DFT results

At the r2SCAN+rVV10 with HSE06 band edges level, antisite Se on the As sublattice (Se_As) in monoclinic As2Se3 [P21/c] (Wyck. 4e, frac. coords [0.37, 0.2, 0.76]) shows a (+/0) defect level above the top of the valence band of 0.82 eV, a (+/0) defect level below the bottom of the conduction band of 1.18 eV, a (0/-) defect level above the top of the valence band of 0.94 eV and a (0/-) defect level below the bottom of the conduction band of 1.06 eV.

At the r2SCAN+rVV10 level, the R-3 BaSnF6(11-20)/R3m Sb2TeSe2(0001) interface shows an ideal work of separation of 0.21 J/m² and a d_min (film–substrate) of 3.07 angstrom.

According to r²SCAN, orthorhombic Fe5Pt (110) [Cmmm] (Fe termination above Fe and Pt) has an E_vac − EF of 3.99 eV.

According to r2SCAN with HSE06 band edges, a N dopant on a P site (N_P) in hexagonal Li3P (under the most favorable growth conditions for the defect) has a formation energy with the Fermi level at midgap of 0.66 eV.

According to r²SCAN, ZnRhF6 [P-31c] has a paramagnetic Curie temperature θp of -18 K.

At the MACE-MPA-0 (machine-learned potential) level, trigonal Cd6SSeTe4 [P-3m1] shows a mean atomic volume of 26.7 Å³/atom.

At the r²SCAN level, monoclinic LiSrCu (401) [C2/m] shows an E_vac − EF of 2.66 eV.

According to r²SCAN, trigonal YAu2Zn2Ga [P-3m1] has a distance between the nearest gold and zinc atoms of 2.59 angstrom, a distance between the nearest zinc and gallium atoms of 2.92 angstrom and a distance between the nearest yttrium and gold atoms of 3.08 angstrom.